Simulation summary

formula	space group	functional	result
tetragonal CoLa2C2	I4/mmm	MACE-MPA-0 (machine-learned potential)	volume of the unit cell (Z = 2) 186.2 Å³
NbWAl6	P4/mmm	DFT (PBEsol)	cell volume 122.0 Å³; number of formula units Z 1
orthorhombic PtCuSi	Pnma	r2SCAN meta-GGA	unit-cell volume (Z = 4) 172.2 Å³
NaLa2CuS4	Cmcm	r2SCAN+rVV10	unit-cell volume (Z = 4) 784.3 Å³; volume per atom 24.51 Å³
orthorhombic BeHgZnTe3	Imm2	HSE06 hybrid DFT	volume of the unit cell 343.0 Å³; number of formula units Z 2
orthorhombic IrGa2O6	Pnnm	r2SCAN meta-GGA	unit cell volume 194.3 Å³; number of atoms in the cell 18
orthorhombic SrCaRe2O6	Pmn2_1	r2SCAN meta-GGA	unit cell volume 242.6 Å³; number of formula units Z 2; volume per atom 12.13 Å³
orthorhombic Ga2AlSb3	Imm2	PET-MAD-S 1.6 (machine-learned potential)	unit cell volume (12 atoms) 349.6 Å³; volume per atom 29.13 Å³
rhombohedral Sc2YAl2N5	R-3m	r2SCAN meta-GGA	unit cell volume (hexagonal axes, Z = 3) 322.7 Å³; volume per atom 10.76 Å³
cubic Ca3Ag	Pm-3m	PET-OMAD-S (machine-learned potential)	conventional cell volume (Z = 1) 123.2 Å³
Hf3C2O	P-3m1	r2SCAN meta-GGA	cell volume V 74.10 Å³; number of atoms in the cell 6; volume per atom 12.35 Å³
orthorhombic Sr9Cd4Bi9	Pbam	optB88-vdW	volume of the unit cell (Z = 2) 1590 Å³